Task: estimate the r²SCAN+rVV10 shifted to the HSE06 gap result for Rb2AgBr2Cl2 (Pmm2).
Answer: a-axis refractive index at 589 nm 1.61, n$_{b}$(589 nm) 1.53 and refractive index n$_{c}$ at 589 nm 1.73

Task: estimate the r²SCAN+rVV10 shifted to the HSE06 gap result for VRb$_{4}$Se$_{4}$ (P4$_{2}$/nmc).
Answer: ordinary refractive index at 589 nm 2.04 and refractive index n$_{c}$ at 589 nm 2.05

Q: What does r²SCAN+rVV10 shifted to the HSE06 gap give for SrPdCl6 (R-3m)?
A: The ordinary refractive index at 589 nm is 3.08 and the refractive index n$_{c}$ at 589 nm is 3.55.

Task: estimate the r²SCAN shifted to the HSE06 gap result for Rh$_{4}$MgCu$_{2}$S$_{8}$ (R$\bar{3}$m).
Answer: ordinary refractive index at 589 nm 4.16 and refractive index n$_{c}$ at 589 nm 4.72

Q: What does r²SCAN+U shifted to the HSE06 gap give for AgNi2AsO6 (R3)?
A: The ordinary refractive index at 589 nm is 2.25 and the refractive index n$_{c}$ at 589 nm is 2.70.

Q: What does r²SCAN shifted to the HSE06 gap give for BaMg2N2 (I4/mmm)?
A: The ordinary refractive index at 589 nm is 2.40 and the refractive index n$_{c}$ at 589 nm is 2.54.

Task: estimate the r²SCAN shifted to the HSE06 gap+SOC result for Bi$_{2}$AcLi$_{2}$Cs (P$\bar{3}$m1).
Answer: ordinary refractive index at 589 nm 3.22 and refractive index n$_{c}$ at 589 nm 3.15

Task: estimate the r²SCAN+rVV10 shifted to the HSE06 gap result for Y$_{2}$ErCs$_{3}$S$_{6}$ (C2/m).
Answer: refractive index at 589 nm normal to the ab plane 2.22, a-axis refractive index at 589 nm 2.28 and n$_{b}$(589 nm) 2.28

Q: What does r²SCAN shifted to the HSE06 gap+SOC give for TlNaCsSb (R3m)?
A: The ordinary refractive index at 589 nm is 3.84 and the refractive index n$_{c}$ at 589 nm is 3.05.

Q: What does r²SCAN+rVV10 shifted to the HSE06 gap give for AlCuSrTe$_{3}$ (P2$_{1}$/m)?
A: The refractive index at 589 nm for light polarized at 22° to a is 3.18, the n$_{b}$(589 nm) is 3.36 and the refractive index (589 nm, 37° from c) is 3.71.